{"compound": "Ru5Al4Ge", "space_group": "P4/mmm", "system": "(001) surface, ending in half a plane of Ge over Ru", "method": "r2SCAN meta-GGA", "Δz of surface Ge (positive away from the slab center) [Å]": -0.29}
{"compound": "sodium palladium fluoride (Na2PdF4)", "space_group": "P21/c, monoclinic", "system": "(100) surface, Na termination above 2 F", "method": "r2SCAN meta-GGA", "Δz of surface Na (positive away from the slab center) [Å]": -0.13}
{"compound": "PdNF", "space_group": "P-1", "system": "(101) surface, ending in F over Pd", "method": "r²SCAN+rVV10", "Δz of surface F (positive away from the slab center) [Å]": -0.34}
{"compound": "gold tin selenide (AuSn3Se2)", "space_group": "I4/mmm, tetragonal", "system": "(001) surface, Se termination above Sn", "method": "r²SCAN+rVV10", "Δz of surface Se (positive away from the slab center) [Å]": -0.05}
{"compound": "BaHfV2O8", "space_group": "P-3m1", "system": "(0001) surface, ending in half a plane of Ba over O", "method": "r2SCAN meta-GGA", "Δz of surface Ba (positive away from the slab center) [Å]": -0.29}
{"compound": "HfVGe", "space_group": "I4/mmm", "system": "(001) surface, ending in Hf over Ge", "method": "r2SCAN meta-GGA", "Δz of surface Hf (positive away from the slab center) [Å]": -0.29}
{"compound": "Y3Ga9Al2 intermetallic", "space_group": "Immm, orthorhombic", "system": "(100) surface, Y3Ga9Al2 termination above Y3Ga9Al2", "method": "r2SCAN meta-GGA", "Δz of surface Y (positive away from the slab center) [Å]": -0.14, "Δz of surface Al (positive away from the slab center) [Å]": 0.04}
{"compound": "cobalt manganese sulfide (CoMnS2)", "space_group": "P-4m2, tetragonal", "system": "(001) surface, S termination above CoMn", "method": "r²SCAN+rVV10", "Δz of surface S (positive away from the slab center) [Å]": 0.02}